First-principles data

barium gallium molybdenum oxide Ba2GaMoO6 (I4/mmm); r2SCAN+U; CV at 50 K 33 J/(mol K); CV at 100 K 94 J/(mol K); CV at 200 K 171 J/(mol K); CV at 298 K 205 J/(mol K); CV at 600 K 236 J/(mol K); CV at 1000 K 244 J/(mol K)
intermetallic Mg3Cu2AgIn3 (P-62m); r²SCAN; convex hull distance ΔE_hull 83 meV/atom; atomisation energy per atom 2.61 eV atom⁻¹; electronic DOS g(EF) 0.30 per eV per atom; band-structure Sommerfeld coefficient γ_band 6.48 mJ/(mol K²); density 6.39 g cm⁻³
holmium gold antimonide Ho3Au3Sb4 (I-43d); r²SCAN; CV at 50 K 132 J/(mol K); CV at 100 K 206 J/(mol K); CV at 200 K 237 J/(mol K); CV at 298 K 244 J/(mol K); CV at 600 K 248 J/(mol K); CV at 1000 K 249 J/(mol K)
amorphous Hf50Y39Si11 oxynitride with 13% N; r2SCAN+rVV10 (remark: a learned potential made the glass); S_vib(300 K) 2.43 k_B per atom; E_ZPE 68.7 meV/atom
ordered TiTa0.5Nb0.5 (P4/mmm); r²SCAN; convex hull distance ΔE_hull 98 meV/atom; atomisation energy per atom 5.84 eV atom⁻¹; electronic DOS g(EF) 1.18 per eV per atom; band-structure Sommerfeld coefficient γ_band 5.58 mJ/(mol K²); density 8.67 g cm⁻³; formation energy per atom including spin-orbit coupling 0.089 eV atom⁻¹
scandium cobalt zinc silicide Sc2Co5ZnSi2 (P4/mbm); r²SCAN; convex hull distance ΔE_hull 120 meV/atom; atomisation energy per atom 4.62 eV atom⁻¹; electronic DOS g(EF) 0.33 per eV per atom; band-structure Sommerfeld coefficient γ_band 7.9 mJ/(mol K²); density 6.40 g cm⁻³
RuIr3 (Pmmm); GGA-PBEsol; lowest Γ-point phonon frequency excluding acoustic modes (imaginary reported as negative) 135.9 1/cm; coefficient of linear expansion at room temperature averaged over the three principal axes 6.214 ppm/°C; Grüneisen constant γ at room temperature 2.444; isobaric heat capacity Cp at room temperature 98.68 J/(mol K); entropy (298.15 K) 133.76 J/(mol K)
intermetallic TbMgNi (Cmcm); r²SCAN; phonon entropy at 50 K 14.1 J/(mol K); phonon entropy at 100 K 42.9 J/(mol K); phonon entropy at 200 K 86.1 J/(mol K); phonon entropy at 298 K 114.3 J/(mol K); phonon entropy at 600 K 165.6 J/(mol K); phonon entropy at 1000 K 203.4 J/(mol K)